Formula, Space group, Method, Result
rhombohedral CdGa4Sb4Te, "R3m, No. 160", PET-OMAD-S (machine-learned potential), "unit cell volume (hexagonal axes, Z = 3) 887.7 Å³"
cubic RuPo2, "Pa-3, No. 205", r²SCAN, cell volume V 299.5 Å³; number of atoms in the cell 12; volume per atom 24.96 Å³
tetragonal Nb3Te2, "I4/mmm, No. 139", r²SCAN+D3(BJ), unit-cell volume 222.8 Å³; number of atoms in the cell 10
cubic Rb3RhH6, "Fm-3m, No. 225", PBEsol, unit cell volume (40 atoms) 637.7 Å³
monoclinic AlCl3 (aluminum trichloride), "C2/m, No. 12", PBEsol+D3, volume of the unit cell 340.4 Å³; number of formula units Z 4
cubic Sr(NO3)2 (strontium dinitrate), "Pa-3, No. 205", r²SCAN0, volume of the conventional unit cell 463.7 Å³; number of atoms in the cell 36
Hf4C2GeZn, P-6m2, PBEsol, cell volume 125.8 Å³; number of atoms in the cell 8; volume per atom 15.73 Å³
orthorhombic Na4Si5N8, "Pba2, No. 32", r²SCAN, unit cell volume (Z = 2) 369.6 Å³
rhombohedral Bi2Te3 (bismuth(III) telluride), "R-3m, No. 166", PBE+D3(BJ), volume of the conventional unit cell (hexagonal axes) 501.4 Å³; number of atoms in the cell 15
Rh2Ag, P-3m1, r²SCAN, cell volume V 44.46 Å³; number of atoms in the cell 3; volume per atom 14.82 Å³
half-Heusler TiPtSn, "F-43m, No. 216", BLYP, cell volume 252.7 Å³; number of formula units Z 4
cubic HfTi3W2Al2, "Pn-3m, No. 224", r²SCAN, unit cell volume (16 atoms) 265.8 Å³